DFT results

lithium rhodium iridium arsenide (LiRhIrAs) (P4/nmm) was studied in DFT (r2SCAN), where its volume of the conventional unit cell (Z = 2) equals 102.7 Å³.
Within r2SCAN+rVV10, 1T-TiSeS is found to have a volume of the conventional unit cell (Z = 1) of 62.07 Å³.
ordered Mg₀.₅Zn₀.₅O (R3m) was studied in PBE+D3(BJ), where its volume of the conventional unit cell (hexagonal axes, 24 atoms) equals 290.3 Å³.
Within DFT-PBEsol, As1 Bi1 O3 (Pna2₁) is found to have a volume of the conventional unit cell of 333.4 Å³, a number of formula units Z of 4 and a volume per atom of 16.67 Å³.